SnCaK2S4 (P2/m, No. 10) was studied in HSE06, where its cell volume equals 201.9 Å³ and its number of atoms in the cell equals 8.
Within r2SCAN, Ru2Si (Fd-3m) is found to have a cell volume of 1257 Å³ and a number of atoms in the cell of 96.
Mg4CdSe5 (Cmc21) was studied in r2SCAN, where its cell volume equals 1072 Å³, its number of formula units Z equals 4 and its volume per atom equals 26.79 Å³.
Ti3B16O6N16 (P-3, No. 147) was studied in r2SCAN, where its cell volume (41 atoms) equals 409.6 Å³.
GaInAs2 (Pmc21, No. 26) was studied in PBEsol, where its cell volume equals 202.6 Å³, its number of formula units Z equals 2 and its volume per atom equals 25.32 Å³.
Pt5Pd3 (P4/mmm, No. 123) was studied in r2SCAN, where its cell volume (Z = 1) equals 121.1 Å³ and its volume per atom equals 15.14 Å³.
zinc-blende cadmium telluride was studied in PBEsol, where its cell volume equals 273.8 Å³, its number of atoms in the cell equals 8 and its volume per atom equals 34.22 Å³.
InCaI3 (P21/m, No. 11) was studied in r2SCAN+rVV10, where its cell volume equals 408.4 Å³ and its number of atoms in the cell equals 10.
Within PBEsol, Cu2InAlSe4 (Aem2) is found to have a cell volume of 728.4 Å³ and a number of formula units Z of 4.
In2Cu2SO3 (Cm, No. 8) was studied in MACE-MPA-0+D3(BJ) (machine-learned potential) (remark: doubtful: the cells may differ in a second way, such as a distortion that only some of them made, so their differences needn't come from the stated change), where its cell volume (16 atoms) equals 234.1 Å³.
Within PBE, CdMgNa2 (P63/mmc, No. 194) is found to have a cell volume of 226.8 Å³ and a number of formula units Z of 2.
Al4PSb3 (Cm) was studied in r2SCAN, where its cell volume equals 434.3 Å³ and its number of formula units Z equals 2.
Within GFN1-xTB (tight binding), W3Se2S3Te (Cm, No. 8) (remark: doubtful: it relaxed to a cell whose proportions differ from the given one's by over 8%) is found to have a cell volume of 322.3 Å³ and a number of formula units Z of 2.
lead zirconate (Cmcm, No. 63) was studied in PBEsol, where its cell volume (Z = 8) equals 555.0 Å³.
tetragonal magnesium fluoride was studied in PET-OMat-S+D3(BJ) (machine-learned potential), where its cell volume (Z = 2) equals 66.66 Å³ and its volume per atom equals 11.11 Å³.
LiNbO3-type zinc metatitanate (R3c, No. 161) was studied in HSE06, where its cell volume (hexagonal axes, Z = 6) equals 307.9 Å³ and its volume per atom equals 10.26 Å³.
Within r2SCAN+D3(BJ), AlGa2Y2N5 (R3m, No. 160) is found to have a cell volume (hexagonal axes) of 409.5 Å³ and a number of formula units Z of 3.
Within r2SCAN, SnGeO4 (Cmmm) is found to have a cell volume (12 atoms) of 128.0 Å³.
Zr4Nb4SnGe3 (Amm2) was studied in PET-OMat-S (machine-learned potential), where its cell volume equals 468.4 Å³ and its number of atoms in the cell equals 24.
MoSiGe (Cmmm) was studied in r2SCAN, where its cell volume equals 170.6 Å³, its number of formula units Z equals 4 and its volume per atom equals 14.22 Å³.
Within r2SCAN, Be2PN3 (Cc, No. 9) is found to have a cell volume of 186.7 Å³, a number of formula units Z of 4 and a volume per atom of 7.780 Å³.
Within rVV10, ScSb3Se4Te2 (Pm, No. 6) is found to have a cell volume (Z = 1) of 293.7 Å³.
Within PBE, CaPt (F-43m) is found to have a cell volume of 271.4 Å³ and a number of formula units Z of 4.
AlSeF7 (P-1) was studied in r2SCAN+rVV10, where its cell volume (18 atoms) equals 248.0 Å³.
Sc2In2AlN5 (Imm2) was studied in PBEsol, where its cell volume equals 225.0 Å³ and its number of formula units Z equals 2.
Within PBEsol, InCd2SbO6 (R3, No. 146) is found to have a cell volume (hexagonal axes, 30 atoms) of 378.0 Å³.
Within r2SCAN, NbSrBa2O6 (C2/m, No. 12) is found to have a cell volume of 328.0 Å³ and a number of formula units Z of 2.
TiZrSn2As2 (P4mm) was studied in r2SCAN, where its cell volume (6 atoms) equals 125.1 Å³.
Within vdW-DF3-opt2, Ni2SrBa3H8 (Amm2, No. 38) is found to have a cell volume of 449.0 Å³ and a number of atoms in the cell of 28.
SnSr3Se4 (Pm-3m, No. 221) was studied in r2SCAN, where its cell volume (Z = 1) equals 241.3 Å³ and its volume per atom equals 30.17 Å³.
Within HISS, Cu3Ba2S5 (Cmmm, No. 65) (remark: doubtful: it relaxed to a cell whose proportions differ from the given one's by over 8%) is found to have a cell volume of 497.8 Å³ and a number of formula units Z of 2.
Within SevenNet-l3i5 (machine-learned potential), HfZrTi2Mn2Ru2 (P-4m2) is found to have a cell volume of 124.0 Å³, a number of formula units Z of 1 and a volume per atom of 15.50 Å³.